We ran r²SCAN on LaIr2Ga3 [Cmcm] and found that its shear modulus is 48.8 GPa, its Young's modulus is 131 GPa, its Poisson ratio is 0.34, its density is 11.1 g/cm³, its hydrostatic bulk modulus is 133 GPa and its universal anisotropy index is 0.70.
We ran r²SCAN+rVV10 on ZrGeTeSe3 [No. 36] and found that its shear modulus is 20.7 GPa, its Young's modulus is 50.2 GPa, its Poisson ratio is 0.21, its density is 5.66 g/cm³, its hydrostatic bulk modulus is 24.9 GPa and its universal anisotropy index is 1.7.
We ran r²SCAN+rVV10 on BaCu2Te2 [I4/mmm] and found that its volume is 25.4 Å³ per atom.
We ran r²SCAN on CuAuSi [No. 69] and found that its states at Fermi level with spin-orbit coupling is 0.15 per eV per atom.
We ran r²SCAN+rVV10 on PtTi2Te4 [No. 12] and found that its formation energy is -0.77 eV per atom.
We ran r²SCAN on La5Fe2Au [I4/mcm] and found that its sizes of spin moments (with spin-orbit coupling, Fe) is 2.57 μB.
When half-Heusler YPtSb(110) on top of fluorite CaF2(110) is calculated with r²SCAN+rVV10, the work of separation is 0.910 J/m², the shortest distance across is 2.20 Å and the interface dipole is 1.43 eV.
We ran r²SCAN on Sr3Ga4 [No. 63] and found that its volume is 27.4 Å³ per atom.
We ran r²SCAN on Lu2ZnO4 [No. 62] and found that its formation energy is -3.14 eV per atom.
We ran r²SCAN+D4 on TaWSe4 [No. 187] and found that its shear modulus is 26 GPa and its Young's modulus is 66 GPa.
When n-type carriers in Sr6YRh(BO3)6 [No. 148] is calculated with r²SCAN + spin-orbit coupling (remark: The electrons are so heavy that they may hop rather than move in bands, which the calculation assumes), the Seebeck coefficient at 300 K (doping 1e+18 per cm³) is -756 μV/K, the Seebeck coefficient at 300 K (doping 1e+19 per cm³) is -558 μV/K, the Seebeck coefficient at 300 K (doping 1e+20 per cm³) is -360 μV/K and the Seebeck coefficient at 300 K (doping 1e+21 per cm³) is -164 μV/K.
We ran r²SCAN on WRuIr2 [No. 119] (on the lattice of WRuNi2) (remark: without LO-TO splitting) and found that its highest zone-center phonon frequency is 252 cm⁻¹.
When a (100) slab of ScPtGa [No. 62] is calculated with r²SCAN, the surface energy is 1.49 J/m².
When TiW2Si6 [No. 21] is calculated with r²SCAN, at 300 K with vibrations, the volume at 300 K with vibrations by r2SCAN is 13.63 Å³ per atom.
We ran r²SCAN on Mg5SSe4 [Immm] (at 6 GPa) (remark: without LO-TO splitting) and found that its highest zone-center phonon frequency is 346 cm⁻¹.
We ran r²SCAN on Ni14CuAl [Amm2] and found that its field gradient Vzz (Cu) is 2.94 ×10²¹ V/m², its field gradient's asymmetry (Cu) is 0.40, its quadrupole coupling size (Cu) is 15.7 MHz, its highest NQR line (Cu) is 8.03 MHz, its field gradient Vzz (Al) is 0.52 ×10²¹ V/m² and its field gradient's asymmetry (Al) is 0.09.